Computed values

1. Bi2AlS4Br (C2/m): r²SCAN+rVV10 energy above hull 17 meV/atom, cohesive energy 3.59 eV/atom, density 5.71 g/cm³, formation energy with spin-orbit coupling -0.687 eV/atom
2. Cd₄OF₆ (P4₂/nmc, tetragonal): r2SCAN electron density of states mass 0.37 m_e, effective density of conduction states at 300 K 5.7e+18 per cm³, distance to the next conduction band 3.20 eV, hole mass 6.4 m_e, hole density of states mass 14 m_e, effective density of valence states at 300 K 1.3e+21 per cm³
3. iron(III) titanate (Fe₂TiO₅) (Cmc2₁, orthorhombic): r2SCAN density 4.40 g/cm³, energy above competing phases 26 meV/atom, cohesive energy 5.79 eV/atom [measured: Fe2TiO5 (pseudobrookite, Cmcm): density = 4.406 g/cm³ (X-ray)]
4. ordered Nb₂W₂.₅Mo₀.₅ (P4/mmm, tetragonal), -2.4% axial strain in the [100] direction: r2SCAN volume 16 Å³ per atom
5. Ga₂SrP₂ (R-3m, rhombohedral), at a temperature of 600 K: r2SCAN median free path (heat carriers) 23 nm, median speed (heat carriers) 2.8 km/s, median lifetime (heat carriers) 7.1 ps
6. Cu2CdGeSe2S2 (C2), holes: HSE06 with spin–orbit coupling highest power factor over relaxation time (with a coefficient of at least 100 microvolt per K, 300 K) 12 ×10¹⁰ W/(m K² s)
7. beta-W-type InNb₃: r2SCAN spin polarisation of the current, negative for the minority spin 0.00 %, lowest plasma frequency of any direction 4.13 eV, highest plasma frequency of any direction 4.13 eV, resistivity times mean free path 8.7 10⁻¹⁶ Ω m², resistivity times mean free path, along the best axis 8.7 10⁻¹⁶ Ω m², resistivity times mean free path, along the worst axis 8.7 10⁻¹⁶ Ω m²
8. MnRh6Ga5 (Cmmm): r2SCAN elastic constant (C44) 98.4 GPa, elastic constant (C55) 99.3 GPa, elastic constant (C66) 79.4 GPa
9. Bi₂PtZr₃Hf₃ (P-62m, hexagonal): r2SCAN field gradient Vzz (Hf) -10.8 ×10²¹ V/m², quadrupole coupling size (Hf) 883 MHz, highest NQR line (Hf) 177 MHz, field gradient Vzz (Zr) 6.55 ×10²¹ V/m², field gradient's asymmetry (Zr) 0.93
10. AgS2 (Fmmm), sheet, 3 layers: r²SCAN+D3(BJ) cleavage energy 0.4 J/m²
11. monoclinic gallia, O self-interstitial neighboring a Zr substitutional on Ga: HSE06 binding energy (positive if they attract) (Zr_Ga(+1) + O_i(+1) → Zr_Ga–O_i(+2)) -0.13 eV, binding energy (positive if they attract) (Zr_Ga(+1) + O_i(0) → Zr_Ga–O_i(+1)) 0.46 eV, binding energy (positive if they attract) (Zr_Ga(+1) + O_i(-2) → Zr_Ga–O_i(-1)) 2.19 eV
12. IrSF (P3m1): rVV10 hole mass (harmonic mean over directions) 0.924 m_e, shear modulus (Hill average) 35.45 GPa, Young's modulus (Hill average) 89.64 GPa, elastic constant C11 197.9 GPa, elastic constant C12 60.43 GPa
13. potassium tetrachlorogallate (KGaCl₄) (Pnna, orthorhombic): r²SCAN+rVV10 electron density of states mass 0.57 m_e, effective density of conduction states at 300 K 1.1e+19 per cm³, distance to the next conduction band 0.28 eV, hole mass 4.6 m_e, hole density of states mass 4.2 m_e, effective density of valence states at 300 K 2.2e+20 per cm³
14. VNi₂Se₄ (P-42m, tetragonal): r²SCAN+rVV10 elastic constant (C11) 83.6 GPa, elastic constant (C12) 15.9 GPa, elastic constant (C13) 11.8 GPa, elastic constant (C33) 28.6 GPa, elastic constant (C44) 6.5 GPa, elastic constant (C66) 16.4 GPa
15. Ga₁₁BiBa₂O₂₀ (Cm, monoclinic): r2SCAN energy above hull 7 meV/atom, cohesive energy 4.96 eV/atom, density 5.82 g/cm³, formation energy with spin-orbit coupling -2.174 eV/atom
16. orthorhombic magnesium tin nitride, at a temperature of 300 K: r2SCAN frequency below which heat is carried in 100 nm grains (50%) 96 cm-1, frequency below which heat is carried in 100 nm grains (90%) 251 cm-1